When Ba2AgAuP2 (#187) is calculated with r²SCAN+rVV10, the g(EF) is 0.018 per eV per atom.
We ran DFT (r2SCAN) on TiMnCo2Ir2In2 (#115) and found that its g(EF) is 0.33 per eV per atom.
We ran r²SCAN+rVV10 on Sr2AgAuBi2 (#156) and found that its g(EF) is 0.033 per eV per atom.
When LaAgHg (P-6m2) is calculated with DFT (r2SCAN), the g(EF) is 0.48 per eV per atom.
We ran DFT (r2SCAN) on VW4Mo (#12) and found that its g(EF) is 0.40 per eV per atom.
When SrCaNi (P21/m) is calculated with r²SCAN+rVV10, the g(EF) is 0.78 per eV per atom.
We ran DFT (r2SCAN) on Nb3Se5 (P1) and found that its g(EF) is 0.10 per eV per atom.
We ran DFT (r2SCAN) on Sr2Au3Al6 (#189) and found that its g(EF) is 0.34 per eV per atom.
When Ag4Zn2Ga (#65) is calculated with DFT (r2SCAN), the g(EF) is 0.30 per eV per atom.
When Ge3Te4 (#12) is calculated with r²SCAN+rVV10, the g(EF) is 0.35 per eV per atom.
We ran DFT (r2SCAN) on Y11Mg9Ni4 (#65) and found that its g(EF) is 0.92 per eV per atom.
We ran DFT (r2SCAN) on Ti3Cu2Zn3 (#71) and found that its g(EF) is 0.55 per eV per atom.
We ran DFT (r2SCAN) on HfCoCuAl (#164) and found that its g(EF) is 0.48 per eV per atom.
When HfTi5 (#189) is calculated with DFT (r2SCAN), the g(EF) is 0.89 per eV per atom.
We ran DFT (r2SCAN) on TiNbC (P3m1) and found that its g(EF) is 0.56 per eV per atom.
When Ta2NbIr (#131) is calculated with DFT (r2SCAN), the g(EF) is 0.38 per eV per atom.
When TiNi3Zn2 (#123) is calculated with DFT (r2SCAN), the g(EF) is 0.46 per eV per atom.
We ran DFT (r2SCAN) on V4Mo (#166) and found that its g(EF) is 1.25 per eV per atom.
We ran DFT (r2SCAN) on YNi3CuAl (#10) and found that its g(EF) is 0.60 per eV per atom.
We ran DFT (r2SCAN) on Zn7Ga3 (#2) and found that its g(EF) is 0.24 per eV per atom.
When La2MgAu4Ga3 (P-4m2) is calculated with DFT (r2SCAN), the g(EF) is 0.57 per eV per atom.
When BaNiSi (#198) is calculated with DFT (r2SCAN), the g(EF) is 0.23 per eV per atom.
When Ca8Rh2Pt (#8) is calculated with DFT (r2SCAN), the g(EF) is 0.62 per eV per atom.
We ran DFT (r2SCAN) on Hf2VS4 (C2/m) and found that its g(EF) is 0.33 per eV per atom.
When Y2Mg2Ge3 (#12) is calculated with DFT (r2SCAN), the g(EF) is 0.36 per eV per atom.
When Hf3Zr3FeGa2 (#189) is calculated with DFT (r2SCAN), the g(EF) is 1.10 per eV per atom.
We ran DFT (r2SCAN) on CaAg2Ga (#166) and found that its g(EF) is 0.37 per eV per atom.
When La4IrIn (#15) is calculated with DFT (r2SCAN), the g(EF) is 0.74 per eV per atom.
We ran DFT (r2SCAN) on NaTl (Fd-3m) and found that its g(EF) is 0.26 per eV per atom.
We ran DFT (r2SCAN) on W3Al8 (#12) and found that its g(EF) is 0.065 per eV per atom.
When NiRh6Pt (#12) is calculated with DFT (r2SCAN), the g(EF) is 1.29 per eV per atom.
We ran DFT (r2SCAN) on LaRhPtSn2 (P4/nmm) and found that its g(EF) is 0.46 per eV per atom.